Task: estimate the r²SCAN+SOC result for holes in silver tantalate (AgTaO3) (R-3c, rhombohedral).
Answer: maximum power factor divided by relaxation time at room temperature 27 ×10¹⁰ W/(m K² s), maximum power factor divided by relaxation time at 600 K 30 ×10¹⁰ W/(m K² s) and maximum power factor divided by relaxation time at 900 K 29 ×10¹⁰ W/(m K² s)

Q: What does r²SCAN+SOC give for n-type carriers in B-vanadium pentoxide (C2/c, monoclinic)?
A: The maximum power factor divided by relaxation time at room temperature is 15 ×10¹⁰ W/(m K² s), the maximum power factor divided by relaxation time at 600 K is 32 ×10¹⁰ W/(m K² s) and the maximum power factor divided by relaxation time at 900 K is 49 ×10¹⁰ W/(m K² s).

Task: estimate the HSE06+SOC result for holes in SrYO(BO3) (Pnma, orthorhombic).
Answer: maximum power factor divided by relaxation time at room temperature 10 ×10¹⁰ W/(m K² s) and maximum power factor divided by relaxation time at 600 K 15 ×10¹⁰ W/(m K² s)

Q: What does r²SCAN+SOC give for holes in InP4N7 (Pmn21, orthorhombic)?
A: The maximum power factor divided by relaxation time at room temperature is 13 ×10¹⁰ W/(m K² s), the maximum power factor divided by relaxation time at 600 K is 27 ×10¹⁰ W/(m K² s) and the maximum power factor divided by relaxation time at 900 K is 34 ×10¹⁰ W/(m K² s).

Q: What does HSE06+SOC give for holes in Cu2MgSiS4 (I-42m, tetragonal)?
A: The maximum power factor divided by relaxation time at room temperature is 18 ×10¹⁰ W/(m K² s), the maximum power factor divided by relaxation time at 600 K is 54 ×10¹⁰ W/(m K² s) and the maximum power factor divided by relaxation time at 900 K is 80 ×10¹⁰ W/(m K² s).

Q: What does HSE06+SOC give for holes in Y2ZnS4 thiospinel?
A: The max. power factor/τ (Seebeck magnitude ≥ 100 μV/K, T = 300 K) is 9.9 ×10¹⁰ W/(m K² s).

Task: estimate the HSE06+SOC result for n-type carriers in calcium hydride iodide (CaHI) (P4/nmm, tetragonal).
Answer: max. power factor/τ (Seebeck magnitude ≥ 100 μV/K, T = 900 K) 34 ×10¹⁰ W/(m K² s)

Q: What does r²SCAN+SOC give for n-type carriers in K2PtAs2 (Cmcm, orthorhombic) (remark: The undoped crystal's own electrons and holes change the coefficient by 10 μV/K or more up to 10¹⁸ per cm³ at 300 K, up to 10²⁰ at 600 K and up to 10²⁰ at 900 K, and the second set's often at heavier doping and lower temperature too. Those values, of which some even have their sign reversed, hang on the gap, and on giving electrons and holes the same relaxation time. r2SCAN usually makes a gap too narrow. HSE06 gives these bands a gap of 0.86 eV)?
A: The maximum power factor divided by relaxation time at room temperature is 36 ×10¹⁰ W/(m K² s), the maximum power factor divided by relaxation time at 600 K is 66 ×10¹⁰ W/(m K² s) and the maximum power factor divided by relaxation time at 900 K is 80 ×10¹⁰ W/(m K² s).